According to r²SCAN, La₃PtGe₂ (#62) has a net spin magnetic moment including spin–orbit interaction of 0.89 μB per formula unit.